Calculated properties

| Compound | Symmetry | Functional | Remark | Energy per atom referenced to the Pm-ordered phase with 62% unlike pairs [meV atom⁻¹] |
|---|---|---|---|---|
| PbCd2ZnSe4 | P1 | LDA | doubtful: it includes the strain energy of another functional's geometry | -32.75 |